{"compound": "CuCdAlS₃", "space_group": "Cm, no. 8", "method": "r²SCAN", "refractive index n_b (E ∥ b)": 2.430, "refractive index for light polarized along the a axis": 2.463, "refractive index with the optical electric field at polar angle 0° from the z-axis and azimuthal angle 180° from the x-axis": 2.496}